{"compound": "Eu2SnS4", "space_group": "Pbam", "method": "r2SCAN+rVV10", "volume of the conventional unit cell [Å³]": 334.3, "number of atoms in the cell": 14, "volume per atom [Å³]": 23.88}